First-principles data

r²SCAN+SOC run on MgScZnGa intermetallic (Pmmm, orthorhombic) finished: volume of the unit cell = 72.05 Å³, number of formula units Z = 1
B3LYP run on Na2Ga2GeS6 (Fdd2) finished: cell volume V = 2221 Å³, number of atoms in the cell = 88
r²SCAN run on NbVNi intermetallic (Amm2, orthorhombic) finished: volume of the conventional unit cell (Z = 8) = 332.2 Å³
PBE+D3(BJ) run on CdHgAsF (P-6m2) finished: unit cell volume = 93.11 Å³, number of atoms in the cell = 4, volume per atom = 23.28 Å³
SevenNet-l3i5 (machine-learned potential) run on Ni6IrPt (P4/mmm) finished: cell volume (8 atoms) = 94.91 Å³
WC run on indium gallium aluminum phosphide (InGaAl2P4) (Amm2, orthorhombic) finished: volume of the unit cell = 346.2 Å³, number of formula units Z = 2
r²SCAN+rVV10 run on brucite H2MgO2 finished: unit cell volume = 39.22 Å³, number of formula units Z = 1
r²SCAN run on Y5TiN6 (C2/m) finished: volume of the unit cell = 327.1 Å³, number of atoms in the cell = 24
r²SCAN run on dysprosium ruthenium boride (DyRu3B2) (P6/mmm, hexagonal) finished: volume of the unit cell (6 atoms) = 78.24 Å³, volume per atom = 13.04 Å³
LDA run on InGaAs2O8 (C2, monoclinic) finished: unit cell volume = 328.3 Å³, number of formula units Z = 2
PBE+U run on gadolinium manganese cobalt boride (Gd3Mn4Co7B4) (Cmmm, orthorhombic) finished: unit cell volume = 449.6 Å³, number of atoms in the cell = 36, volume per atom = 12.49 Å³
HISS run on Cu3IrIn8 (Pm-3m) finished: unit-cell volume (12 atoms) = 252.0 Å³, volume per atom = 21.00 Å³
PBE run on magnesium cadmium telluride (MgCdTe2) (I-42d, tetragonal) finished: unit-cell volume (16 atoms) = 565.1 Å³
HSE06 run on Cd7Se6Te (R3m, rhombohedral) finished: unit cell volume (hexagonal axes) = 1254 Å³, number of formula units Z = 3, volume per atom = 29.85 Å³
PBEsol run on FeB-type HfSi (Pnma) finished: cell volume (Z = 4) = 133.4 Å³, volume per atom = 16.68 Å³
r²SCAN run on YSc4AlN6 (Cm) finished: volume of the unit cell (24 atoms) = 277.5 Å³, volume per atom = 11.56 Å³